Within DFT-r2SCAN, Ba$_3$Hf$_2$O$_7$ (space group I4/mmm, #139) is found to have an rms atomic displacement of barium per Cartesian direction at 0 K of 0.036 angstrom, an rms atomic displacement of hafnium per Cartesian direction at 0 K of 0.027 angstrom and an rms atomic displacement of oxygen per Cartesian direction at 0 K of 0.062 angstrom. In$_2$Ga$_2$As$_3$Sb (space group P3m1, #156) (uniaxial strain ε = +1.6% along [1-100]) was studied in r²SCAN50, where its V/N equals 26.4 Å^3/atom. Gd$_2$YMg$_3$Rh$_2$Pd (space group Amm2, #38) was studied in DFT-r2SCAN, where its principal EFG component V$_{zz}$ at the Gd site equals 4.55 ×10²¹ V/m², its Gd quadrupolar asymmetry parameter η$_Q$ equals 0.63, its magnitude of C$_Q$(Gd) equals 140 MHz, its highest Gd NQR frequency equals 74.3 MHz, its principal EFG component V$_{zz}$ at the Y site equals 2.88 ×10²¹ V/m² and its Y quadrupolar asymmetry parameter η$_Q$ equals 0.69. RbK3Zn2Sn2 (space group Pm, monoclinic) was studied in DFT-r2SCAN, where its hole mass along an axis tilted 14° from [10−1] equals 0.73 m_e, its b-axis hole effective mass equals 0.90 m_e and its hole mass along an axis tilted 16° from [101] equals 3.0 m_e. Within DFT-HSE06, vanadium incorporated on the gallium sublattice in BaGa$_2$Se$_4$ (space group Cccm, #66) is found to have a (0/+) level relative to the valence band maximum of 0.52 eV, a (0/+) level's depth below the conduction band minimum of 2.29 eV, a (−/0) level relative to the valence band maximum of 2.37 eV and a (−/0) level's depth below the conduction band minimum of 0.44 eV. MgSn$_2$Te$_4$ (space group C2/m, #12) was studied in r²SCAN+rVV10 shifted to the HSE06 gap, where its calculated absorption threshold measured from the band-gap energy equals 0.39 eV, its direct absorption edge (α = 10 μm⁻¹) equals 0.88 eV, its direct contribution to the absorption coefficient at 589 nm equals 39 per μm and its limiting efficiency of a 0.5-micrometre-thick solar cell based on the direct absorption spectrum equals 2.7 %. Ti3Te2O12 (space group P321) was studied in DFT-HSE06, where its calculated energy gap equals 3.70 eV. Within DFT-r2SCAN, Ag$_2$Mo$_3$OSe$_6$ (space group P-62m, #189) is found to have a principal EFG component V$_{zz}$ at the Ag site of -13.3 ×10²¹ V/m², an Ag quadrupolar asymmetry parameter η$_Q$ of 0.01, a principal EFG component V$_{zz}$ at the Mo site of -4.72 ×10²¹ V/m², a Mo quadrupolar asymmetry parameter η$_Q$ of 0.11, a magnitude of C$_Q$(Mo) of 2.51 MHz and a highest Mo NQR frequency of 0.752 MHz. La$_2$Ir$_4$GaSb$_3$ (space group P-4m2, #115) was studied in DFT-r2SCAN, where its bulk resistivity times mean free path along the axis where the product is largest equals 43.9 ×10⁻¹⁶ Ω m². Within r²SCAN+rVV10, Au$_3$Sn$_2$Sb$_2$ (space group C2/m, #12) is found to have a formation energy of -0.07 eV per atom. Au$_2$SbP$_2$ (space group C2/m, #12) was studied in DFT-r2SCAN, where its reflectance at 450 nm equals 47 %, its reflectance at 550 nm equals 48 %, its reflectance at 633 nm equals 53 % and its reflectance at 650 nm equals 54 %. Within DFT-r2SCAN, CdIn$_2$PbAs$_4$ (space group I-42m, #121) is found to have a lowest zone-center optical phonon frequency (negative if imaginary) of 45.41 cm⁻¹, a mean κ$_{lat}$ (T = 300 K) of 12.03 W/m·K, a κ$_L$ perpendicular to c at 300 K of 11.95 W/m·K, a lattice thermal conductivity parallel to c (300 K) of 12.19 W/m·K and a Tr(κ$_L$)/3 at 300 K with zero isotopic mass variance of 12.14 W/m·K. Within DD-r²SCANH, BaCuO4 (space group P-1) is found to have a calculated direct gap E$_g$,dir of 2.649 eV. Experiment gives Hf2SnC (P63/mmc) a density of 11.8 g/cm³ (theoretical density from lattice parameters) and a = 3.32, c = 14.38 Å (MAX phase). Within DFT-r2SCAN, hafnium tin carbide MAX phase is found to have a density of 11.73 g/cc, a mean nearest-neighbour (NN) spacing of 2.471 angstrom, a lattice constant a of 3.331 angstrom, a cell length c of 14.37 angstrom and a mean distance between the tin site and the 12 closest atoms of 3.193 angstrom. Within r²SCANh, RbAuPo (space group P6$_3$/mmc, #194) is found to have a density of 7.52 g/cc and a decomposition energy (negative if stable) of 16 meV atom⁻¹. The (512) surface of Ca3HfZr2N6 (space group C2/m) (ending in CaZrN2 (out of Ca3HfZr2N6) over Ca2HfZrN4 (out of Ca3HfZr2N6) and Ca3HfZr2N6, from the bulk band edges) was studied in DFT-r2SCAN, where its surface ionisation energy equals 3.53 eV.